At the r2SCAN+rVV10 level, CrVS4 (C2) shows a conventional cell volume of 222.1 Å³ and a number of atoms in the cell of 12.
According to DFT-PBEsol, Mg3ZnAl3Ge2 (P-62m) has a conventional cell volume of 160.8 Å³ and a number of atoms in the cell of 9.
At the DFT-r2SCAN level, TlPb2Br4Cl3 (C2/m) shows a conventional cell volume of 608.2 Å³ and a number of formula units Z of 2.
At the SCAN+rVV10 level, SiO2 (P6322) shows a conventional cell volume of 186.2 Å³ and a number of atoms in the cell of 12.
At the DFT-PBEsol level, SnSrZr2O6 (P4/mmm) shows a conventional cell volume of 141.1 Å³ and a number of atoms in the cell of 10.
At the CHGNet 0.3.0 (machine-learned potential) level, Ba2Fe2OSe2F2 (I4/mmm) shows a conventional cell volume (Z = 2) of 361.3 Å³.
At the MACE-MPA-0 (machine-learned potential) level, BaMg2Sb2 (I4/mmm) shows a conventional cell volume of 314.9 Å³ and a number of atoms in the cell of 10.
At the DFT-r2SCAN level, Au2HgSiS3Te (Cm) shows a conventional cell volume of 406.0 Å³ and a number of formula units Z of 2.
According to DFT-r2SCAN, DyNiAl (P-62m) has a conventional cell volume of 160.3 Å³, a number of formula units Z of 3 and a volume per atom of 17.81 Å³.
According to DFT-r2SCAN, L12 Fe3Al (Pm-3m) has a conventional cell volume (4 atoms) of 48.26 Å³ and a volume per atom of 12.07 Å³.
According to DFT-PBEsol, Cu2CdGeTe4 (I-4) has a conventional cell volume of 450.7 Å³ and a number of atoms in the cell of 16.
At the DFT-r2SCAN level, SrAg2GaSi (I4mm) shows a conventional cell volume of 209.7 Å³, a number of formula units Z of 2 and a volume per atom of 20.97 Å³.
According to MACE-MPA-0 (machine-learned potential), TaMn4Al8 (I4/mmm) has a conventional cell volume (26 atoms) of 365.0 Å³ and a volume per atom of 14.04 Å³.
At the DFT-r2SCAN level, MnCo2In4 (P4/mmm) shows a conventional cell volume (7 atoms) of 127.4 Å³ and a volume per atom of 18.20 Å³.
According to PBEsol+D3, SiSe2 (silicon(IV) selenide) (P63/mmc) has a conventional cell volume of 115.6 Å³ and a number of atoms in the cell of 6.
At the DFT-r2SCAN level, NiAs-type PtSn shows a conventional cell volume (Z = 2) of 81.20 Å³.
According to DFT-HSE06, KCd2InTeSe3 (Cm) has a conventional cell volume of 530.3 Å³, a number of formula units Z of 2 and a volume per atom of 33.15 Å³.
At the DFT-r2SCAN level, K2VAsO5 (Pma2) shows a conventional cell volume of 635.8 Å³ and a number of atoms in the cell of 36.
According to DFT-PBE, BaHI (P4/nmm) has a conventional cell volume (6 atoms) of 177.2 Å³.
According to DFT-HSE06, NiZnTe (P4/nmm) has a conventional cell volume (Z = 2) of 104.1 Å³ and a volume per atom of 17.35 Å³.
At the DFT-r2SCAN level, Au5ZnSn (P4/mmm) shows a conventional cell volume of 131.2 Å³ and a number of atoms in the cell of 7.
According to AM05, Sc4NO3 (Pm-3m) has a conventional cell volume of 86.98 Å³ and a number of formula units Z of 1.
According to mBEEF, CdZrF6 (R-3) has a conventional cell volume (hexagonal axes, 24 atoms) of 434.0 Å³.
At the DFT-r2SCAN level, BaAuSbTe3 (P21/c) shows a conventional cell volume of 798.5 Å³ and a number of formula units Z of 4.
According to LAK, HfTaW2Ge2 (P4mm) has a conventional cell volume of 103.3 Å³ and a number of atoms in the cell of 6.
At the r2SCAN+rVV10 level, SrCu2GeSe4 (Ama2) shows a conventional cell volume of 749.8 Å³ and a number of formula units Z of 4.
At the r2SCAN+rVV10 level, V2Co2GaSb (I-42d) shows a conventional cell volume of 353.5 Å³ and a number of formula units Z of 4.
According to r2SCAN+U, CuFeHf2O6 (P21/c) has a conventional cell volume of 486.4 Å³ and a number of formula units Z of 4.
According to DFT-r2SCAN, MgZn3S4 (P-4m2) has a conventional cell volume of 162.5 Å³ and a number of formula units Z of 1.
At the PBE+D3(BJ) level, InSb3STe2Se3 (Cm) shows a conventional cell volume of 562.8 Å³ and a number of formula units Z of 2.
According to DFT-r2SCAN, Y2Mg4C3Se (P-3m1) has a conventional cell volume (10 atoms) of 172.0 Å³.
According to DFT-HSE06, Hf2TaVCr8 (P-4m2) has a conventional cell volume (12 atoms) of 163.2 Å³.